Task: estimate the r²SCAN result for La<sub>4</sub>Cu<sub>2</sub>LiZnSi<sub>4</sub> (space group Imm2).
Answer: Li–neighbour distance averaged over the 3 closest atoms 2.505 Å